First-principles data

| Crystal | Space group | Functional | Result |
|---|---|---|---|
| As4Mn2Ti | #12 | r2SCAN meta-GGA | orbital-resolved DOS at EF for Ti 3d (eV⁻¹ per Ti atom) 1.01; orbital-resolved DOS at EF for Mn 3d (eV⁻¹ per Mn atom) 0.39; orbital-resolved DOS at EF for As 4s (eV⁻¹ per As atom) 0.022; orbital-resolved DOS at EF for As 4p (eV⁻¹ per As atom) 0.23 |
| Rh3Sb2Sr | #12 | r2SCAN meta-GGA | orbital-resolved DOS at EF for Sr 4d (eV⁻¹ per Sr atom) 0.25; orbital-resolved DOS at EF for Rh 4d (eV⁻¹ per Rh atom) 0.62; orbital-resolved DOS at EF for Sb 5s (eV⁻¹ per Sb atom) 0.023; orbital-resolved DOS at EF for Sb 5p (eV⁻¹ per Sb atom) 0.32 |
| BHf4N2 | #63 | r2SCAN meta-GGA | orbital-resolved DOS at EF for Hf 5d (eV⁻¹ per Hf atom) 0.40; orbital-resolved DOS at EF for B 2p (eV⁻¹ per B atom) 0.096; orbital-resolved DOS at EF for N 2p (eV⁻¹ per N atom) 0.068 |
| Nb3RhTa4 | #123 | r2SCAN meta-GGA | orbital-resolved DOS at EF for Ta 5d (eV⁻¹ per Ta atom) 0.83; orbital-resolved DOS at EF for Nb 4d (eV⁻¹ per Nb atom) 0.98; orbital-resolved DOS at EF for Rh 4d (eV⁻¹ per Rh atom) 0.53 |
| Na3Tl5 | #139 | r2SCAN meta-GGA | orbital-resolved DOS at EF for Tl 6s (eV⁻¹ per Tl atom) 0.074; orbital-resolved DOS at EF for Tl 6p (eV⁻¹ per Tl atom) 0.61 |
| Ca3Ir7B2 | R-3m | r2SCAN meta-GGA | orbital-resolved DOS at EF for Ca 3d (eV⁻¹ per Ca atom) 0.12; orbital-resolved DOS at EF for Ir 5d (eV⁻¹ per Ir atom) 0.77; orbital-resolved DOS at EF for B 2p (eV⁻¹ per B atom) 0.15 |
| CuNiY | #187 | r2SCAN meta-GGA | orbital-resolved DOS at EF for Y 4d (eV⁻¹ per Y atom) 0.91; orbital-resolved DOS at EF for Ni 3d (eV⁻¹ per Ni atom) 0.50; orbital-resolved DOS at EF for Cu 3d (eV⁻¹ per Cu atom) 0.11 |
| Mg12RhIn3 | P4/mmm | r2SCAN meta-GGA | orbital-resolved DOS at EF for Rh 4d (eV⁻¹ per Rh atom) 0.55; orbital-resolved DOS at EF for In 5s (eV⁻¹ per In atom) 0.060; orbital-resolved DOS at EF for In 5p (eV⁻¹ per In atom) 0.71 |
| Ag3Sr3Zn | #12 | r2SCAN meta-GGA | orbital-resolved DOS at EF for Sr 4d (eV⁻¹ per Sr atom) 0.58; orbital-resolved DOS at EF for Ag 4d (eV⁻¹ per Ag atom) 0.024; orbital-resolved DOS at EF for Zn 3d (eV⁻¹ per Zn atom) 0.004 |
| As3CuGe2 | #44 | r2SCAN meta-GGA | orbital-resolved DOS at EF for Cu 3d (eV⁻¹ per Cu atom) 0.065; orbital-resolved DOS at EF for Ge 4s (eV⁻¹ per Ge atom) 0.024; orbital-resolved DOS at EF for Ge 4p (eV⁻¹ per Ge atom) 0.025; orbital-resolved DOS at EF for As 4s (eV⁻¹ per As atom) 0.011; orbital-resolved DOS at EF for As 4p (eV⁻¹ per As atom) 0.094 |
| CrFeMo | #166 | r2SCAN meta-GGA | orbital-resolved DOS at EF for Mo 4d (eV⁻¹ per Mo atom) 1.24; orbital-resolved DOS at EF for Cr 3d (eV⁻¹ per Cr atom) 1.05; orbital-resolved DOS at EF for Fe 3d (eV⁻¹ per Fe atom) 0.97 |
| AlPt5Y | #123 | r2SCAN meta-GGA | orbital-resolved DOS at EF for Y 4d (eV⁻¹ per Y atom) 0.33; orbital-resolved DOS at EF for Pt 5d (eV⁻¹ per Pt atom) 0.51; orbital-resolved DOS at EF for Al 3p (eV⁻¹ per Al atom) 0.21 |
| Y5PtCu4 | P4/mmm | r2SCAN meta-GGA | orbital-resolved DOS at EF for Y 4d (eV⁻¹ per Y atom) 0.73; orbital-resolved DOS at EF for Pt 5d (eV⁻¹ per Pt atom) 0.22; orbital-resolved DOS at EF for Cu 3d (eV⁻¹ per Cu atom) 0.10 |
| LaMg2Bi3 | Pmc21 | r²SCAN+rVV10 | orbital-resolved DOS at EF for La 5d (eV⁻¹ per La atom) 0.13; orbital-resolved DOS at EF for La 4f (eV⁻¹ per La atom) 0.030; orbital-resolved DOS at EF for Bi 6s (eV⁻¹ per Bi atom) 0.006; orbital-resolved DOS at EF for Bi 6p (eV⁻¹ per Bi atom) 0.13 |
| Y3IrPt2In3 | P-62m | r2SCAN meta-GGA | orbital-resolved DOS at EF for Y 4d (eV⁻¹ per Y atom) 0.99; orbital-resolved DOS at EF for Ir 5d (eV⁻¹ per Ir atom) 0.48; orbital-resolved DOS at EF for Pt 5d (eV⁻¹ per Pt atom) 0.19; orbital-resolved DOS at EF for In 5s (eV⁻¹ per In atom) 0.034; orbital-resolved DOS at EF for In 5p (eV⁻¹ per In atom) 0.63 |
| CoFe3La2Si4 | #115 | r2SCAN meta-GGA | orbital-resolved DOS at EF for La 5d (eV⁻¹ per La atom) 0.48; orbital-resolved DOS at EF for La 4f (eV⁻¹ per La atom) 0.056; orbital-resolved DOS at EF for Fe 3d (eV⁻¹ per Fe atom) 0.75; orbital-resolved DOS at EF for Co 3d (eV⁻¹ per Co atom) 0.59; orbital-resolved DOS at EF for Si 3p (eV⁻¹ per Si atom) 0.15 |